DFT results

According to r2SCAN, B2 PdZn (Pm-3m) has a unit-cell volume of 27.84 Å³ and a number of atoms in the cell of 2.
According to r2SCAN, NaMnBi (P4/nmm, tetragonal) has a volume of the conventional unit cell of 157.6 Å³ and a number of atoms in the cell of 6.
According to GAM, CuAl2 (P2/m) has a unit cell volume of 85.81 Å³, a number of atoms in the cell of 6 and a volume per atom of 14.30 Å³.
According to r2SCAN, YbY₂HfSe₆ (R3, rhombohedral) has a unit cell volume (hexagonal axes, 30 atoms) of 826.8 Å³ and a volume per atom of 27.56 Å³.